Task: estimate the r2SCAN+U+rVV10 shifted to the HSE06 gap result for Cl6Cs2MnTl2 [C2/m].
Answer: threshold energy for direct absorption of 1 per micrometer 4.45 eV, theoretical absorption onset relative to the band gap 0.28 eV, threshold energy for direct absorption of 10 per micrometer 5.16 eV, α_dir(589 nm) 0.00 per μm and η_max of an ideal 0.5 μm thick solar cell (direct transitions only) 0.0 %

Q: What does r2SCAN+rVV10 shifted to the HSE06 gap give for C8H9FN6O [P-1]?
A: The threshold energy for direct absorption of 1 per micrometer is 4.17 eV, the theoretical absorption onset relative to the band gap is 0.15 eV, the threshold energy for direct absorption of 10 per micrometer is 4.30 eV, the α_dir(589 nm) is 0.00 per μm and the η_max of an ideal 0.5 μm thick solar cell (direct transitions only) is 0.0 %.

Task: estimate the r2SCAN shifted to the HSE06 gap result for MgZn4(Se2O4)(Se2O5)2(SeO3)2 [P1].
Answer: threshold energy for direct absorption of 1 per micrometer 3.32 eV, theoretical absorption onset relative to the band gap 0.03 eV, threshold energy for direct absorption of 10 per micrometer 4.77 eV, α_dir(589 nm) 0.00 per μm and η_max of an ideal 0.5 μm thick solar cell (direct transitions only) 2.0 %

Q: What does r2SCAN shifted to the HSE06 gap give for As2BaGeO8 [C2/m]?
A: The threshold energy for direct absorption of 1 per micrometer is 5.36 eV, the theoretical absorption onset relative to the band gap is 0.28 eV, the threshold energy for direct absorption of 10 per micrometer is 6.46 eV, the α_dir(589 nm) is 0.00 per μm and the η_max of an ideal 0.5 μm thick solar cell (direct transitions only) is 0.0 %.

Q: What does r2SCAN shifted to the HSE06 gap give for AuF6Rb [R-3]?
A: The threshold energy for direct absorption of 1 per micrometer is 4.61 eV, the theoretical absorption onset relative to the band gap is 0.09 eV, the threshold energy for direct absorption of 10 per micrometer is 5.82 eV, the α_dir(589 nm) is 0.00 per μm and the η_max of an ideal 0.5 μm thick solar cell (direct transitions only) is 0.0 %.

Task: estimate the r2SCAN+rVV10 shifted to the HSE06 gap result for AsCeCl2Cs2S3 [Pnma].
Answer: threshold energy for direct absorption of 1 per micrometer 3.03 eV, theoretical absorption onset relative to the band gap 0.01 eV, threshold energy for direct absorption of 10 per micrometer 4.73 eV, α_dir(589 nm) 0.00 per μm and η_max of an ideal 0.5 μm thick solar cell (direct transitions only) 2.2 %

Task: estimate the r2SCAN+rVV10 shifted to the HSE06 gap result for Ba3DyInS6 [R-3c] (remark: 4f levels left out).
Answer: threshold energy for direct absorption of 1 per micrometer 3.70 eV, theoretical absorption onset relative to the band gap 0.23 eV, threshold energy for direct absorption of 10 per micrometer 3.82 eV, α_dir(589 nm) 0.00 per μm and η_max of an ideal 0.5 μm thick solar cell (direct transitions only) 0.5 %

Q: What does r2SCAN+U shifted to the HSE06 gap give for BaMo2(P2O7)2 [C2/c]?
A: The threshold energy for direct absorption of 1 per micrometer is 4.32 eV, the theoretical absorption onset relative to the band gap is 0.44 eV, the threshold energy for direct absorption of 10 per micrometer is 6.05 eV, the α_dir(589 nm) is 0.00 per μm and the η_max of an ideal 0.5 μm thick solar cell (direct transitions only) is 0.0 %.